Formula & Symmetry & Method & Result \\
\hline
CuAu-ordered GaAlAs2 & P-4m2 & r2SCANh & energy of formation -0.6 eV/atom \\
Sn$_4$TiS$_8$Se$_2$ & C2/m & BEEF-vdW & theoretical band gap 0.2 eV \\